1. LaScPt2Si2 (space group P-3m1): DFT (r2SCAN) shear modulus 63.0 GPa, Young's modulus 163 GPa, Poisson ratio 0.29, density 9.06 g/cm³, hydrostatic bulk modulus 127 GPa, universal anisotropy index 0.39
2. YSbS3 (space group P21/m), (010) surface, 6.1 Å film: vdW-DF3-opt1 surface ionization energy 5.7 eV
3. HfPd5Sb (space group P4/mmm): DFT (r2SCAN) colour CIELAB (L*) 82, colour CIELAB (a*) 0.00, colour CIELAB (b*) 2, colour CIELAB (C*) 2
4. indium gallium aluminum phosphide (In2GaAlP4) (space group R3m, no. 160): DFT-PBEsol lowest optical phonon at the zone centre (negative if imaginary) 46.09 cm⁻¹
5. cesium rubidium lanthanum oxide (CsRbLa2O4) (space group P-6m2, no. 187), +3% biaxial strain in the (0001) plane, other dimensions held: DFT-PBEsol lowest optical phonon at the zone centre (negative if imaginary) 30.12 cm⁻¹, mean electronic relative permittivity 4.021, long-wavelength refractive index (mean over directions) 2.005, birefringence (extraordinary less ordinary index) -0.136
6. Li3BS3 (space group Pnma), S vacancy, site 4c at 0.3 0.25 0.16, in the growth that favours it most: r2SCAN with HSE06 band edges formation energy with Fermi level in mid gap 3.12 eV
7. Ta3WB3 (space group R3m): MACE-MPA-0 (machine-learned potential) formation energy -0.4 eV per atom
8. Ti-Fe-Co compound Ti4FeCo3 (space group I4/mmm, no. 139), I4/mmm order with 50% unlike pairs: BEEF-vdW (remark: doubtful: it includes the strain energy of another functional's geometry) energy relative to the P4/mmm order -0.291 meV/atom
9. GaB3N2P2, isolated sheet, +2% uniaxial strain in its plane, at right angles to a shortest lattice vector, other dimensions held: HSEsol (remark: doubtful) ionization energy 5.8 eV
10. LiTiPtGa (space group F-43m): MACE-MPA-0 (machine-learned potential) lowest optical phonon at the zone centre (negative if imaginary) 164.9 cm⁻¹
11. MoN2 (space group P-6m2), (10-10) surface, ending in Mo over 2 N, from the bulk band edges: DFT (r2SCAN) surface ionization energy 4.5 eV
12. BaPb2Te3 (space group Immm): r2SCAN shifted to the HSE06 gap + spin-orbit coupling calculated onset above band gap 0.16 eV, onset of direct absorption at 10 per μm 1.56 eV, direct absorption at 589 nm 51 per μm, efficiency of an ideal solar cell 0.5 μm thick by direct absorption 26.5 %
13. strontium bismuth copper telluride (SrBiCuTe3) (space group P2_1/m, no. 11): r2SCAN+rVV10 shifted to the HSE06 gap calculated onset above band gap 0.58 eV, onset of direct absorption at 10 per μm 2.32 eV, direct absorption at 589 nm 4.5 per μm, efficiency of an ideal solar cell 0.5 μm thick by direct absorption 18.5 %
14. Ba-Cu-Zn compound BaCuZn3 (space group Cmcm, no. 63): DFT (r2SCAN) colour CIELAB (L*) 83, colour CIELAB (a*) 1, colour CIELAB (b*) 1, colour CIELAB (C*) 2
15. Sc4Mg5Hf (space group P4/mmm): DFT (r2SCAN) states at the Fermi level per eV per atom of its element (Sc 3d) 1.43, states at the Fermi level per eV per atom of its element (Hf 5d) 1.32
16. Ba4BiSbO8 (space group Cmmm): r2SCAN shifted to the HSE06 gap onset of direct absorption at 1 per μm 3.25 eV, calculated onset above band gap 0.56 eV, onset of direct absorption at 10 per μm 3.49 eV, direct absorption at 589 nm 0.00 per μm, efficiency of an ideal solar cell 0.5 μm thick by direct absorption 2.0 %
17. Ba-Zn-Al-Sn compound Ba2Zn3AlSn4 (space group P-4m2, no. 115): DFT (r2SCAN) formation energy -0.4 eV per atom
18. Pt5Cu2Ga (space group Pbam): DFT (r2SCAN) states at the Fermi level 0.56 per eV per atom
19. Cs2Al2Se3S (space group Pm): DFT (r2SCAN) formation energy -1.4 eV per atom
20. calcium plutonium nitride (Ca5PuN4) (space group C2/m, no. 12): hybrid DFT (HSE06) calculated band gap 0.9 eV
21. Mg-Pd-Ga compound Mg4PdGa (space group I422, no. 97): PET-OMat-S (machine-learned potential) lowest optical phonon at the zone centre (negative if imaginary) 111.3 cm⁻¹
22. ZrSe3 (space group P21/m): vdW-DF-cx formation energy -1.1 eV per atom
23. C16H15ClN2O6 (space group P-1, no. 2): r2SCAN+rVV10 field gradient Vzz (Cl) 37.3 ×10²¹ V/m², field gradient's asymmetry (Cl) 0.24, quadrupole coupling size (Cl) 73.6 MHz, highest NQR line (Cl) 37.1 MHz
24. manganese tungsten oxide (Mn3WO6) (space group R-3, no. 148), at 300 K: r2SCAN+U frequency below which heat is carried (50%) 50 cm-1, frequency below which heat is carried (90%) 201 cm-1
25. Mg6RuGa2 (space group P-62m): DFT (r2SCAN) unscreened plasma energy of free electrons 4.68 eV, least unscreened plasma energy over polarisations 3.91 eV, lowest plasmon 12.87 eV, plasmonic quality −ε1/ε2 at 633 nm 0.45, sunlight absorbed by an opaque piece 30 %, daylight through a 10 nm film 18 %
26. C14H10O2N2Br2 (space group P-1, no. 2): r2SCAN+rVV10 mean Bader basin volume (C) 9.8 Å³, mean Bader basin volume (H) 5.3 Å³, mean Bader basin volume (O) 17.2 Å³, mean Bader basin volume (N) 14.2 Å³, mean Bader basin volume (Br) 36.2 Å³
27. La-Pd-Bi compound LaPdBi (space group P6_3mc, no. 186): DFT (r2SCAN) density 9.51 g/cm³, energy above competing phases 55 meV/atom, cohesive energy 4.49 eV/atom, states at Fermi level 0.07 per eV per atom
28. Fe-Co-Ni compound Fe2CoNi3 (space group Cmmm, no. 65): DFT (r2SCAN) elastic constant (C44) 116 GPa, elastic constant (C55) 127 GPa, elastic constant (C66) 168 GPa
29. Sb2S3 (space group P21/m), electrons: HSE06 + spin-orbit coupling Seebeck coefficient at 900 K (doping 1e+18 per cm³) -646 μV/K, Seebeck coefficient at 900 K (doping 1e+19 per cm³) -449 μV/K, Seebeck coefficient at 900 K (doping 1e+20 per cm³) -256 μV/K, Seebeck coefficient at 900 K (doping 1e+21 per cm³) -98 μV/K
30. thallium indium selenide (Tl3InSe2) (space group C2/m, no. 12): r2SCAN+rVV10 states at Fermi level with spin-orbit coupling 0.16 per eV per atom
31. silver vanadium oxide (Ag3V4O12) (space group P1, no. 1): hybrid DFT (HSE06) sizes of the largest moments within atomic spheres (Ag) 0.47 μB, sizes of the largest moments within atomic spheres (O) 0.14 μB
32. Y3Au4Al2 (space group C2/m): DFT (r2SCAN) elastic constant (C11) 130 GPa, elastic constant (C12) 88.7 GPa, elastic constant (C13) 70.9 GPa, elastic constant (C22) 184 GPa, elastic constant (C23) 78.2 GPa, elastic constant (C33) 142 GPa